First-principles data

Within DFT-r2SCAN, PtZr3 in #223 is found to have a density of states at the Fermi level with spin-orbit coupling of 1.18 per eV per atom and a spin-orbit-corrected cohesive energy E_coh of 6.08 eV atom⁻¹.

At6InO18Rb2 in #148 was studied in DFT-r2SCAN, where its density of states at the Fermi level with spin-orbit coupling equals 0.33 per eV per atom.